Simulation summary

Compound; Space group; Method; Volume of the conventional unit cell [Å³]; Number of formula units Z; Volume per atom [Å³]
ZnBeS2; Pna21; DFT-HSE06; 270.2; 4; 16.89